Simulation summary

crystal	symmetry	functional	result
Bi<sub>3</sub>SnPd<sub>4</sub>Sr<sub>2</sub>	P-4m2	r2SCAN+rVV10	unit cell volume (10 atoms) 245.3 Å³
Ga<sub>3</sub>Ru<sub>4</sub>Nb	Im-3m	r2SCAN	volume of the unit cell 224.3 Å³; number of formula units Z 2
TiCd	P4/nmm	vdW-DF-C09	volume of the conventional unit cell 72.93 Å³; number of formula units Z 2; volume per atom 18.23 Å³
Nb<sub>2</sub>NiTe<sub>2</sub>O<sub>10</sub>	P-1	r2SCAN+U	unit cell volume 191.1 Å³; number of atoms in the cell 15; volume per atom 12.74 Å³
NbHf<sub>2</sub>TaGe<sub>4</sub>	Pmmm	r2SCAN	unit-cell volume 141.2 Å³; number of formula units Z 1
CuMn<sub>3</sub>Ba<sub>2</sub>Ge<sub>4</sub>	P4/nmm	r2SCAN	cell volume (Z = 2) 430.0 Å³; volume per atom 21.50 Å³
TiSi<sub>3</sub>O<sub>8</sub>	P3m1	rigid-ion Morse (force field)	cell volume V (Z = 1) 221.8 Å³
CrNdOTe	P4/nmm	r2SCAN	cell volume V 166.6 Å³; number of atoms in the cell 8; volume per atom 20.82 Å³
CdMgLi<sub>2</sub>As<sub>2</sub>	P-4m2	r2SCAN	volume of the conventional unit cell 120.2 Å³; number of formula units Z 1
Al<sub>2</sub>NiHf<sub>6</sub>	Ama2	r2SCAN	unit cell volume 701.3 Å³; number of formula units Z 4
Ba<sub>5</sub>Se<sub>2</sub>S<sub>2</sub>Te	Immm	PET-OMat-S (machine-learned potential)	volume of the unit cell 746.2 Å³; number of atoms in the cell 20
hafnium diselenide (HfSe<sub>2</sub>)	R-3m	rev-vdW-DF2	unit cell volume (hexagonal axes) 230.8 Å³; number of formula units Z 3